DFT results

Si₀.₁₅₆₂₅Ge₀.₇₁₈₇₅Sn₀.₁₂₅–Si₁₋ₓSnₓ (x = 0.0625) heterointerface (substrate: Si₀.₂₅Ge₀.₇₅(001)) / HSE06+SOC / CBO (Si₀.₉₃₇₅Sn₀.₀₆₂₅ − Si₀.₁₅₆₂₅Ge₀.₇₁₈₇₅Sn₀.₁₂₅) -0.512 eV / VBO (Si₀.₁₅₆₂₅Ge₀.₇₁₈₇₅Sn₀.₁₂₅ − Si₀.₉₃₇₅Sn₀.₀₆₂₅) 0.691 eV / calculated band gap of Si₀.₁₅₆₂₅Ge₀.₇₁₈₇₅Sn₀.₁₂₅ 0.525 eV / calculated band gap of Si₀.₉₃₇₅Sn₀.₀₆₂₅ 0.704 eV
Pb4CaTe5 (space group I4/mmm) / HLE16 / hole effective mass (harmonic mean over directions) 0.254 m₀
CsHgAuSe₂ (space group #67) / r²SCAN+rVV10 shifted to the HSE06 gap / n_a(589 nm) 2.81 / refractive index at 589 nm for light polarized along b 2.86 / index of refraction along c at a wavelength of 589 nm 2.88
Fr₂PdBr₅ (space group #123) / r²SCAN+rVV10 shifted to the HSE06 gap / ordinary refractive index at 589 nm 2.22 / index of refraction along c at a wavelength of 589 nm 0.10
Ac₂FeIrO₈ (space group #2) / r²SCAN+U / effective electron mass in the c direction 1.0 m₀ / electron effective mass along an axis tilted 19 degrees from [110] 18 m₀ / electron effective mass along an axis tilted 5 degrees from [1−10] 39 m₀
CuAgP₄ (space group #7) / HSE06 / calculated minimum direct band gap 1.59 eV
chalcopyrite CdSnP₂ (space group #122) / the RPA on formation and cohesion (on r²SCAN's orbitals) (remark: from white Sn) / ACFDT-RPA formation energy -0.17 eV/atom [expt.: formation enthalpy = -89.8 kJ/mol]
ScInN₂ (space group #156) / PBEsol / ΔE_f -0.89 eV/atom
Cs2Au2ZnHgTe4 (space group C222) / PBEsol / average volume per atom 35.0 Å^3/atom
Rb₃Pr₂PmS₆ (space group #12) / r²SCAN+rVV10 / average Bader volume per Rb atom 27.9 Å3 / average Bader volume per Pr atom 20.1 Å3 / average Bader volume per Pm atom 18.8 Å3 / average Bader volume per S atom 34.7 Å3
Na2CdSTe (space group P3m1), (11-20) surface, 11.4 Å film / r2SCAN / surface electron affinity (EA) 2.78 eV
PrRu₂Si₂ (space group #139) / r2SCAN / average Bader charge of Pr 1.64 e / average Bader charge of Ru -1.04 e / average Bader charge of Si 0.22 e